First-principles data

MnInIBr2 in P21/m; r2SCAN+U+rVV10; occupied I 5p band center relative to the valence band maximum: -2.21 eV; Br 4p orbital occupancy per atom: 5.5; occupied Br 4p band center relative to the valence band maximum: -3.07 eV
YAsTe in Pnma; r2SCAN+rVV10; occupied Te 5s band center relative to the valence band maximum: -11.25 eV; Te 5p orbital occupancy per atom: 4.5; occupied Te 5p band center relative to the valence band maximum: -2.79 eV
Rb3In2Sb3 in Cmcm; r2SCAN+rVV10; occupied Sb 5s band center relative to the valence band maximum: -8.85 eV; Sb 5p orbital occupancy per atom: 3.9; occupied Sb 5p band center relative to the valence band maximum: -1.98 eV
Ge3As4 in P-43m; r2SCAN meta-GGA; occupied As 4p band center relative to the valence band maximum: -3.05 eV
monoclinic Ga₂NiS₄ in C2; r2SCAN meta-GGA; occupied S 3p band center relative to the valence band maximum: -3.10 eV
monoclinic AcK₃Sc₂Te₆ in C2/m; r2SCAN+rVV10; occupied Ac 5f band center relative to the valence band maximum: -2.47 eV; Te 5s orbital occupancy per atom: 1.7; occupied Te 5s band center relative to the valence band maximum: -10.08 eV; Te 5p orbital occupancy per atom: 4.8; occupied Te 5p band center relative to the valence band maximum: -1.68 eV
monoclinic Cs₅PaSe₅ in C2; r2SCAN+rVV10; occupied Se 4p band center relative to the valence band maximum: -1.02 eV
CsHgPuSe3 in Cmcm; r2SCAN+rVV10; occupied Pu 5f band center relative to the valence band maximum: -0.76 eV; Se 4p orbital occupancy per atom: 4.7; occupied Se 4p band center relative to the valence band maximum: -2.60 eV